Within r2SCAN+rVV10, Rb2PbSnBr6 (space group P21/c) is found to have a mean electron mass of 0.43 m_e.

Within r2SCAN+D3(BJ)-ATM, InGa5Se5S (space group Cm, no. 8) is found to have a mean electron mass of 0.15 m_e.